Crystal & Symmetry & Functional & Lowest zone-center optical phonon frequency (negative if imaginary) [cm⁻¹] \\
\hline
AlPd5 & C2/m & PBEsol & 84.78 \\
ilmenite-type LiNbO3 & R-3 & r2SCAN & 173.6 \\